Calculated properties

GeO2 [I-4m2], gap: G0W0 | the Bethe-Salpeter equation (on r2SCAN's bands, from G0W0's gap) | calculated energy of the lowest optically active exciton (with Eg from G0W0): 6.26 eV